DFT results

Formula, Symmetry, Method, Remark, Magnetic moment per formula unit [μB]
CrIr2, C2/m, r2SCAN meta-GGA, -, 0.00
L12 Ni3Ge, Pm-3m, r2SCAN meta-GGA, -, 0.00
NdRh2B2C, I4/mmm, PBEsol+U, another spin order may be lower, 3.24
GaMoO3, R32, r²SCAN+U+rVV10, -, 0.00
Cs2RbInF6, Fm-3m, r2SCAN meta-GGA, -, 0.00
LiMg6CrO8, P4/mmm, r2SCAN meta-GGA, other calculations of this phase find no net moment, 3.00
La5RhSb2, Pnma, r²SCAN+rVV10, -, 0.20
Ru2IrCo4, R3m, r2SCAN meta-GGA, another spin order may be lower, 8.69
ZrAuIn, F-43m, DFT-LDA, -, 0.00
K2MnP2S6, P21/c, r²SCAN+rVV10, -, 0.00
Na7O3(OH), P4/nmm, r²SCAN+rVV10, -, 0.00
KBiTi2O6, P4mm, r²SCAN+rVV10, -, 0.00
ScZrTaB6, P6mm, r2SCAN meta-GGA, -, 0.00
Co2Pt4Ni3, C2/m, HISS, -, 9.11
Cr2Sn2S5, P2/c, r²SCAN+rVV10, -, 0.00
Hg3Cl2, I4/mmm, r²SCAN+rVV10, -, 0.00